First-principles data

- BaY3F11 [P-1, triclinic]: r²SCAN CBM effective mass 7.20 m0